Simulation summary

Ni₃ZnB₂ (C2/m, monoclinic)
functional: r2SCAN
states at the Fermi level: 0.31 per eV per atom

PdCu₄Zn₁₅ (P4/mmm, tetragonal)
functional: r2SCAN
states at the Fermi level: 0.20 per eV per atom

MnPaO₅ (C2/c, monoclinic)
functional: r2SCAN
states at the Fermi level: 0.53 per eV per atom

Co4AlS8 (F-43m)
functional: r2SCAN
states at the Fermi level: 0.71 per eV per atom

ZrFeBC (P4/nmm, tetragonal)
functional: r2SCAN
states at the Fermi level: 0.23 per eV per atom

Ca2ScZrAs4 (P2/m)
functional: r2SCAN
states at the Fermi level: 0.29 per eV per atom

Sc₃P₂Te (P6₃/mmc, hexagonal)
functional: r2SCAN
states at the Fermi level: 0.27 per eV per atom

Zr4Rh (Cc)
functional: r2SCAN
states at the Fermi level: 0.91 per eV per atom

Y₅AuIn₄ (P4/mmm, tetragonal)
functional: r2SCAN
states at the Fermi level: 0.60 per eV per atom

Hg2V3Br8 (C2/m)
functional: r²SCAN+U+rVV10
states at the Fermi level: 0.33 per eV per atom

cementite-type Pd₃Si
functional: r2SCAN
states at the Fermi level: 0.20 per eV per atom

Ba₂Sr₃GaAl₅ (P6̄m2, hexagonal)
functional: r2SCAN
states at the Fermi level: 0.63 per eV per atom

Y₂Au₃Al₅ (Cmc2₁, orthorhombic)
functional: r2SCAN
states at the Fermi level: 0.29 per eV per atom

potassium graphite (Fddd, orthorhombic)
functional: r2SCAN
states at the Fermi level: 0.20 per eV per atom

HfTa2Fe3 (P4/mmm)
functional: r2SCAN
states at the Fermi level: 0.56 per eV per atom

V3Fe2 (P4/mmm)
functional: r2SCAN
states at the Fermi level: 0.79 per eV per atom

SrAu₂In (P6₃/mmc, hexagonal)
functional: r2SCAN
states at the Fermi level: 0.41 per eV per atom

SrCaSi4 (I-4m2)
functional: r2SCAN
states at the Fermi level: 0.26 per eV per atom

V2Ni9Cu (P4/mmm)
functional: r2SCAN
states at the Fermi level: 0.51 per eV per atom

Hf₃V₄P₄ (Immm, orthorhombic)
functional: r2SCAN
states at the Fermi level: 0.59 per eV per atom

PtSn₄ (Ccce, orthorhombic)
functional: r2SCAN
states at the Fermi level: 0.29 per eV per atom

ZnSn₃Sb₄ (R3m, rhombohedral)
functional: r²SCAN+rVV10
states at the Fermi level: 0.17 per eV per atom

CaYSi₂ (Cmcm, orthorhombic)
functional: r2SCAN
states at the Fermi level: 0.22 per eV per atom

SmPdSb (P6₃/mmc, hexagonal)
functional: r2SCAN
states at the Fermi level: 0.31 per eV per atom

HfZrTiZn (P4mm, tetragonal)
functional: r2SCAN
states at the Fermi level: 0.95 per eV per atom

Ca₂Ag₃Al (P6₃/mmc, hexagonal)
functional: r2SCAN
states at the Fermi level: 0.41 per eV per atom

Ba₆Rh₂PdAg (R3, rhombohedral)
functional: r2SCAN
states at the Fermi level: 0.68 per eV per atom

Pd₂Se₃ (Pbcn, orthorhombic)
functional: r2SCAN
states at the Fermi level: 0.49 per eV per atom

PrYbSe₃ (Cmcm, orthorhombic)
functional: r²SCAN+rVV10
states at the Fermi level: 0.30 per eV per atom

Ca₂Ni₃Al₉ (C2/c, monoclinic)
functional: r2SCAN
states at the Fermi level: 0.19 per eV per atom

Sr₃AuGe₃ (C2/m, monoclinic)
functional: r2SCAN
states at the Fermi level: 0.30 per eV per atom

Sr₃In₂Sn₃ (Cmcm, orthorhombic)
functional: r2SCAN
states at the Fermi level: 0.27 per eV per atom